Calculated properties

## cubic SrTiO3 (No. 221), Ag-on-Sr substitution, substitution level 1/8
PBE results
substitution energy: 7.51 eV